Computed values

* HfAuGa (F-43m): GGA-PBEsol highest zone-centre vibration of the computed cell 176.1 cm⁻¹, Poisson's ratio (Hill average) 0.321, longitudinal speed of sound in a polycrystal 4.122 km/s, transverse speed of sound in a polycrystal 2.117 km/s, elastic Debye temperature 261.4 K
* zinc blende ZnO: PET-OMat-S (machine-learned potential) highest zone-centre vibration of the computed cell 516.4 cm⁻¹
* Ba2Sr2RhAu (P-4m2): PET-OMat-S (machine-learned potential) highest zone-centre vibration of the computed cell 120.3 cm⁻¹
* CdN2F2 (C2/m): PBEsol+D3(BJ) (remark: doubtful: the result may have an error that comes from the set-up or the analysis) highest zone-centre vibration of the computed cell 2307 cm⁻¹
* ScInGa2N4 (Cm): HSE12s highest zone-centre vibration of the computed cell 697.7 cm⁻¹
* Ga2SbAs (Cm): PET-OMAD-S (machine-learned potential) highest zone-centre vibration of the computed cell 247.5 cm⁻¹, energy of mixing from GaSb and GaAs in the R-3m structure 6.863 meV/atom
* ZnCd3S4 (Pm-3m): SevenNet-0 (machine-learned potential) highest zone-centre vibration of the computed cell 227.2 cm⁻¹
* Mn3Pb (P4mm), on the lattice of Mn3Sn: MACE-MPA-0 (machine-learned potential) (remark: doubtful) highest zone-centre vibration of the computed cell 179.9 cm⁻¹
* Fr4BiAsP4 (Fmm2): PET-MAD-S 1.6 (machine-learned potential) highest zone-centre vibration of the computed cell 493.9 cm⁻¹
* AgPbCl3 (Pm): HSEsol highest zone-centre vibration of the computed cell 231.8 cm⁻¹
* As2Se2IBr (Pm): r2SCAN+D3(BJ) highest zone-centre vibration of the computed cell 254.4 cm⁻¹, energy of mixing from AsSeBr and AsSeI in the P21/m structure 0.915 meV/atom
* Cs2MgPbS4 (I-42m): GGA-PBEsol highest zone-centre vibration of the computed cell 324.4 cm⁻¹
* Ti3SnO8 (C222): PBE0 highest zone-centre vibration of the computed cell 835.8 cm⁻¹, energy of mixing from TiO2 and SnO2 in the I41/amd structure 21.98 meV/atom
* AlIn3N4 (P-43m): r2SCAN+D4 highest zone-centre vibration of the computed cell 653.4 cm⁻¹, energy of mixing from AlN and InN in the F-43m structure 37.07 meV/atom
* CsSnCl3 (Pnma): r²SCAN highest zone-centre vibration of the computed cell 279.4 cm⁻¹
* HfO2 (Pa-3): optB88-vdW highest zone-centre vibration of the computed cell 681.6 cm⁻¹
* Cu2AuSbSe4 (I-42m): HISS highest zone-centre vibration of the computed cell 253.4 cm⁻¹
* Ba2ZrSnO6 (Fm-3m): GGA-PBEsol highest zone-centre vibration of the computed cell 770.4 cm⁻¹
* VNi2 (I4/mmm): PET-OMat-S (machine-learned potential) highest zone-centre vibration of the computed cell 284.6 cm⁻¹
* Si3P4 (Fd-3m): HSE highest zone-centre vibration of the computed cell 475.8 cm⁻¹
* MgO2 (magnesium peroxide) (Pnnm): PET-OMat-S (machine-learned potential) highest zone-centre vibration of the computed cell 897.2 cm⁻¹
* ScSeO3Cl (P2_1/m): r²SCAN highest zone-centre vibration of the computed cell 880.1 cm⁻¹
* NaLiSrSe2 (P3m1): GGA-PBEsol highest zone-centre vibration of the computed cell 302.9 cm⁻¹, energy of mixing from Li2SrSe2 and Na2SrSe2 in the P-3m1 structure 29.87 meV/atom
* Ba2AlGa3O8 (P3): SevenNet-0+D3(BJ) (machine-learned potential) highest zone-centre vibration of the computed cell 890.8 cm⁻¹